We ran r2SCAN on amorphous silicon yttrium aluminum oxynitride (Y/(Si+Y+Al) = 0.25, Al/(Si+Y+Al) = 0.05, N/(N+O) = 0.26) (remark: a learned potential made the glass) and found that its formation energy per atom is -2.602 eV atom⁻¹.